DFT results

At the r²SCAN level, Cu2BaF8 (I-4) shows a formation energy of -2.3 eV/atom.
At the r²SCAN+rVV10 level, HfCrSe4 (C2/m) shows a formation energy of -1.1 eV/atom.
According to r²SCAN, ordered In0.5AlGa0.5NSb (Pm) has a formation energy of -0.3 eV/atom.
According to r²SCAN+rVV10, YEr2K3S6 (C2/m) has a formation energy of -2.2 eV/atom.
At the r²SCAN level, Ba3SnN (P63/mmc) shows a formation energy of -0.7 eV/atom.
At the PET-OMat-S (machine-learned potential) level, Pd3CoGe2Si2 (P4mm) shows a formation energy of -0.4 eV/atom.
At the GGA-PBEsol level, Sn2Pd2Y (I4/mmm) shows a formation energy of -0.7 eV/atom.
According to r²SCAN+rVV10, AlLaBaTe4 (P21/m) has a formation energy of -1.5 eV/atom.
According to r²SCAN, Fe3Mn2Y (P6mm) has a formation energy of 0.1 eV/atom.
According to r²SCAN, Mg2CdSe3 (Immm) has a formation energy of -1.2 eV/atom.
According to r²SCAN+rVV10, N2H8OsBr6 (I4/mmm) has a formation energy of -0.5 eV/atom.
According to r²SCAN+U, BaCo2(PO4)2·H2O (C2) has a formation energy of -2.2 eV/atom.
According to r²SCAN, FeMg2AmH8 (P-3m1) has a formation energy of -0.4 eV/atom.
At the r²SCAN+U level, MnKHP3O10 (C2/c) shows a formation energy of -2.3 eV/atom.
At the r²SCAN level, Ni9Ti2Hf (P4/mmm) shows a formation energy of -0.5 eV/atom.
At the DFT-LDA level, LiBeP (P63/mmc) shows a formation energy of -0.6 eV/atom.
At the r²SCAN+rVV10 level, PuLi2RbBr6 (R3) shows a formation energy of -1.8 eV/atom.
At the mBEEF level, AgCuGa2O4 (P-6m2) shows a formation energy of -1.5 eV/atom.
According to r²SCAN+rVV10, CdMg2S3 (Cc) has a formation energy of -1.4 eV/atom.
According to HSE, GaNa4I5 (C2/m) has a formation energy of -1.3 eV/atom.
At the SCAN level, perovskite TiYO3 shows a formation energy of -3.6 eV/atom.
According to r²SCAN, Tl2Zr4C3 (R-3m) has a formation energy of -0.8 eV/atom.
At the GGA-PBEsol level, In2AuIr (Fm-3m) shows a formation energy of 0.0 eV/atom.
At the r²SCAN+rVV10 level, BaAg2SiS4 (I-42m) shows a formation energy of -1.1 eV/atom.
According to HSE, NiBaS3 (P63/mmc) has a formation energy of -1.0 eV/atom.
At the r²SCAN+rVV10 level, PI3 (P63) shows a formation energy of -0.1 eV/atom. In the lab, it shows a formation enthalpy of -10.9 kcal/mol (298 K, relative to white phosphorus).
At the DFT-LDA level, Al5Co2 (P63/mmc) shows a formation energy of -0.5 eV/atom. In the lab, it shows a formation enthalpy of -70 kcal/mol (hexagonal).
At the MACE-MPA-0+D3(BJ) (machine-learned potential) level, ordered Cs0.5K0.5O4Br0.5Cl0.5 (R3m) shows a formation energy of -0.8 eV/atom.
According to r²SCAN, VW4B6 (Cmmm) has a formation energy of -0.5 eV/atom.
At the HSE level, PtZnSi (F-43m) (remark: doubtful: it includes the strain energy of another functional's geometry) shows a formation energy of -0.5 eV/atom.
At the r²SCAN level, Ga2MgSiAs4 (I-42m) shows a formation energy of -0.4 eV/atom.
At the r²SCAN level, SrCu2As2 (I4/mmm) shows a formation energy of -0.6 eV/atom.